Crystal; Space group; Case; Theory; Result
Fm-3m ZrO2(110)/P-3m1 SrMg2As2(10-11) interface; -; -; r²SCAN+rVV10; "separation work 0.95 J m-2; shortest distance across the interface 1.95 Å; interface dipole Δ -0.26 eV"
NiCu; Pnma; -; r²SCAN with spin–orbit coupling; spin magnetisation 0.26 T
RbAgUS3; Cmcm; -; r²SCAN+rVV10; "max. atomic-sphere spin moment m_s 1.94 Bohr magnetons; mean spin-splitting energy over the uppermost 1 eV of the occupied bands 0.089 eV; avg. spin splitting (CBM to CBM + 1 eV) 0.15 eV"
MgZn3Se4; P-43m; Al on Zn's site, in the growth that favours it most; r²SCAN with HSE06 band edges; formation energy (E_F = E_g/2) -0.41 eV